Q: What does MACE-MPA-0 (machine-learned potential) give for Ti3Zr2N5 (R-3m)?
A: The cell volume V (hexagonal axes) is 318.7 Å³ and the number of formula units Z is 3.

Task: estimate the AM05 result for purple plague (AuAl2) (Fm-3m).
Answer: volume of the unit cell (12 atoms) 216.0 Å³